DFT results

monoclinic Ir7 P4 Sc3 (space group C2/m, #12) was studied in r²SCAN, where its elastic constant C44 equals 77.1 GPa, its elastic constant C55 equals 105 GPa, its elastic constant C66 equals 124 GPa, its elastic constant C15 equals -7.2 GPa, its elastic constant C25 equals 7.7 GPa and its elastic constant C35 equals 30.2 GPa.

tetragonal Cr2 Ga1 (space group I4/mmm, #139) was studied in r²SCAN, where its elastic constant C11 equals 199 GPa, its elastic constant C12 equals 73.8 GPa, its elastic constant C13 equals 45.9 GPa, its elastic constant C33 equals 165 GPa, its elastic constant C44 equals 123 GPa and its elastic constant C66 equals 123 GPa.

Within r²SCAN, monoclinic Al1 Ga1 (space group C2/m, #12) is found to have an elastic constant C46 of -4.0 GPa.

monoclinic B1 Cu5 Pd4 (space group C2/m, #12) was studied in r²SCAN, where its elastic constant C44 equals 70.2 GPa, its elastic constant C55 equals 14.7 GPa, its elastic constant C66 equals 60.8 GPa, its elastic constant C15 equals -19.6 GPa, its elastic constant C25 equals -4.5 GPa and its elastic constant C35 equals 14.5 GPa.

orthorhombic S5 Th2 (space group Pbcn, #60) was studied in r²SCAN, where its elastic constant C11 equals 161 GPa, its elastic constant C12 equals 68.8 GPa, its elastic constant C13 equals 71.6 GPa, its elastic constant C22 equals 177 GPa, its elastic constant C23 equals 74.1 GPa and its elastic constant C33 equals 148 GPa.

Within r²SCAN, tetragonal B2 Ir5 Mg2 Mn1 (space group P4/mbm, #127) is found to have an elastic constant C11 of 333 GPa, an elastic constant C12 of 173 GPa, an elastic constant C13 of 133 GPa, an elastic constant C33 of 465 GPa, an elastic constant C44 of 125 GPa and an elastic constant C66 of 107 GPa.

Within r2SCAN+rVV10, triclinic C30H30Er2N2O16 (space group P-1, #2) is found to have an elastic constant C44 of 10.7 GPa, an elastic constant C55 of 16.4 GPa, an elastic constant C66 of 22.3 GPa, an elastic constant C14 of -0.3 GPa, an elastic constant C15 of -4.1 GPa and an elastic constant C16 of -11.5 GPa.

tetragonal Al9 La1 Pt2 (space group I41/amd, #141) was studied in r²SCAN, where its elastic constant C11 equals 188 GPa, its elastic constant C12 equals 94.7 GPa, its elastic constant C13 equals 76.9 GPa, its elastic constant C33 equals 148 GPa, its elastic constant C44 equals 55.8 GPa and its elastic constant C66 equals 84.0 GPa.

Within r²SCAN, triclinic Au1 Cu3 S2 (space group P1, #1) is found to have an elastic constant C11 of 114 GPa, an elastic constant C12 of 51.2 GPa, an elastic constant C13 of 67.6 GPa, an elastic constant C22 of 62.4 GPa, an elastic constant C23 of 64.1 GPa and an elastic constant C33 of 115 GPa.

Within r²SCAN, orthorhombic Ga2 Ge1 O4 (space group Ama2, #40) is found to have an elastic constant C11 of 106 GPa, an elastic constant C12 of 28.0 GPa, an elastic constant C13 of 39.3 GPa, an elastic constant C22 of 62.6 GPa, an elastic constant C23 of 23.5 GPa and an elastic constant C33 of 154 GPa.

tetragonal Pt3 Ru1 Sc2 Si4 (space group P-4m2, #115) was studied in r²SCAN, where its elastic constant C11 equals 255 GPa, its elastic constant C12 equals 132 GPa, its elastic constant C13 equals 151 GPa, its elastic constant C33 equals 259 GPa, its elastic constant C44 equals 55.9 GPa and its elastic constant C66 equals 89.2 GPa.

Within r²SCAN, PrCr4Al8 (space group I4/mmm) is found to have an elastic constant C11 of 226 GPa, an elastic constant C12 of 28.6 GPa, an elastic constant C13 of 41.2 GPa, an elastic constant C33 of 182 GPa, an elastic constant C44 of 87.2 GPa and an elastic constant C66 of 70.7 GPa.

orthorhombic Cd1 O6 Pt1 Rh2 (space group Cmmm, #65) was studied in r²SCAN, where its elastic constant C11 equals 373 GPa, its elastic constant C12 equals 190 GPa, its elastic constant C13 equals 126 GPa, its elastic constant C22 equals 356 GPa, its elastic constant C23 equals 164 GPa and its elastic constant C33 equals 269 GPa.

Within r²SCAN, tetragonal Al4 Au4 La1 (space group P42/nmc, #137) (remark: elastically unstable) is found to have an elastic constant C11 of 101 GPa, an elastic constant C12 of 106 GPa, an elastic constant C13 of 84.4 GPa, an elastic constant C33 of 210 GPa, an elastic constant C44 of 27.0 GPa and an elastic constant C66 of 51.3 GPa.

Within r²SCAN, PtRhF6 (space group P-1) is found to have an elastic constant C11 of 92.7 GPa, an elastic constant C12 of 27.8 GPa, an elastic constant C13 of 52.0 GPa, an elastic constant C22 of 78.4 GPa, an elastic constant C23 of 49.5 GPa and an elastic constant C33 of 99.6 GPa.

Within r2SCAN+U, MnSe2O5 (space group C2/c) is found to have an elastic constant C11 of 113 GPa, an elastic constant C12 of 48.8 GPa, an elastic constant C13 of 14.6 GPa, an elastic constant C22 of 123 GPa, an elastic constant C23 of 23.4 GPa and an elastic constant C33 of 46.2 GPa.